When CrCoB2 (space group #26) is calculated with PBE, the cell volume V (Z = 2) is 65.20 Å³.